First-principles data

Calculations on p-type carriers in BaAu2F12 in P-4m2 with r2SCAN + SOC (remark: The holes are so heavy that they may hop rather than move in bands, which the calculation assumes) yield a Seebeck coefficient at 600 K and a carrier concentration of 1e+18 cm⁻³ of 784 μV/K, a Seebeck coefficient at 600 K and a carrier concentration of 1e+19 cm⁻³ of 586 μV/K, a Seebeck coefficient at 600 K and a carrier concentration of 1e+20 cm⁻³ of 388 μV/K and a Seebeck coefficient at 600 K and a carrier concentration of 1e+21 cm⁻³ of 194 μV/K.